First-principles data

crystal & space group & method & result \\
\hline
spinel Sc2MnSe4 & - & r²SCAN & E_f -1.68 eV/atom \\
InAg3Mg2La3 & Amm2 & r²SCAN & free-carrier plasma energy without interband screening 2.94 eV; minimum unscreened plasma energy over polarizations 2.33 eV; lowest plasmon frequency 11.23 eV; −ε_1/ε_2 at 633 nm 0.45; solar absorptivity of the opaque material 38 %; T_vis of a 10 nm film 29 % \\
TeO3 (tellurium trioxide) & Pnna & r2SCAN shifted to the HSE06 gap & direct optical absorption onset E_onset at 1 μm⁻¹ 3.94 eV; computed E_onset − E_g 0.64 eV; direct optical absorption onset E_onset at 10 μm⁻¹ 4.65 eV; absorption coefficient at 589 nm from direct transitions 0.00 per μm; ideal solar conversion efficiency of a 0.5 micron thick PV cell without phonon-assisted absorption 0.1 % \\
SrGaSiH & P3m1 & r²SCAN & abs(C_Q) for H 0.023 MHz; H NQR frequency ν_NQR (highest line) 0.017 MHz \\
PbCO2Cl & C2/m & HSE06 & mean atomic volume 17.3 Å³/atom \\
MgPtAu2O4 & P2/m & HSE06 with spin–orbit coupling & thermoelectric power of the undoped crystal along its lowest-resistivity direction at 600 K 301 μV K⁻¹; thermoelectric power of the undoped crystal along its lowest-resistivity direction at 900 K 201 μV K⁻¹; thermoelectric power of the undoped crystal along its second-best conducting axis at 600 K 76 μV K⁻¹; thermoelectric power of the undoped crystal along its second-best conducting axis at 900 K 21 μV K⁻¹; undoped Seebeck coefficient along the third-best conducting direction at 600 K -270 μV K⁻¹; undoped Seebeck coefficient along the third-best conducting direction at 900 K -260 μV K⁻¹ \\
C14H13CoNO7 & P-1 & r2SCAN+rVV10 shifted to the HSE06 gap & refractive index in the long-wavelength limit 1.74; ε_∞ 3.03; 589 nm refractive index 1.78; long-wavelength refractive-index anisotropy 0.196; refractive-index anisotropy at 589 nm 0.215; Abbe no. 27 \\
IrPdSr3O6 & C2/c & r²SCAN & Pd 4d electron count per atom (filled states) 8.6; VBM-referenced center of mass of the occupied Pd 4d partial DOS -2.94 eV; Ir 5d electron count per atom (filled states) 6.7; VBM-referenced center of mass of the occupied Ir 5d partial DOS -3.63 eV; O 2p electron count per atom (filled states) 5.1; VBM-referenced center of mass of the occupied O 2p partial DOS -3.86 eV \\